Calculated properties

Compound & Symmetry & Case & Theory & Remark & Result \\
\hline
ZrP$_2$S$_6$ & P4$_2$/m, #84 & F on the S site, Wyckoff position 4j (0.18, 0.84, 0), chemical potential limit giving the lowest defect formation energy & r2SCAN with HSE06 band edges & - & formation energy with Fermi level at valence band top (charge +1) 0.05 eV; formation energy with Fermi level at valence band top (charge -1) 3.06 eV \\
Ag$_2$LiPS$_4$ & I$\bar{4}$2m, #121 & S monovacancy, defect formation energy minimized over growth conditions & r2SCAN with HSE06 band edges & - & formation energy with Fermi level at valence band top (charge +2) 0.54 eV; formation energy with Fermi level at valence band top (charge +1) 0.82 eV; formation energy with Fermi level at valence band top (charge 0) 1.39 eV \\
PdLaSbO$_6$ & P312, #149 & La on the Pd site, chemical potential limit: equilibrium with host decomposition phases & r2SCAN with HSE06 band edges & further charges may be stable & formation energy with Fermi level at valence band top (charge +1) 3.80 eV; formation energy with Fermi level at valence band top (charge 0) 3.42 eV; formation energy with Fermi level at valence band top (charge -1) 4.16 eV \\
TaLiO$_3$ & Pnma, #62 & O monovacancy, 4c site (0.39, 0.25, 0.69), most favorable growth conditions for this defect & r2SCAN with HSE06 band edges & further charges may be stable & formation energy with Fermi level at valence band top (charge +2) -5.55 eV; formation energy with Fermi level at valence band top (charge +1) -1.78 eV; formation energy with Fermi level at valence band top (charge 0) 2.27 eV \\